Simulation summary

We ran derived from the RPA on the spins' coupling (on r2SCAN+U's orbitals) on Ba2CuMn2F14 (C2/c) (remark: too small to rank the orders) and found that its absolute difference in energy between parallel spins and the best other order by the RPA is 2.9 meV per magnetic atom.